Calculated properties

Formula; Symmetry; System; Method; Longest F–neighbour distance in the first coordination sphere [Å]; Volume change [%]
C₂F₆S; #11; P = 3 GPa; r²SCAN+D3(BJ); 1.565; -14.60